First-principles data

Ga₃SbN₄ (Amm2, orthorhombic) by MACE-MPA-0 (machine-learned potential) -> cell volume 218.8 Å³, number of atoms in the cell 16, volume per atom 13.68 Å³
nickel gallium phosphide NiGaP (F-43m, cubic) by DFT (LDA) -> volume of the conventional unit cell (Z = 4) 161.9 Å³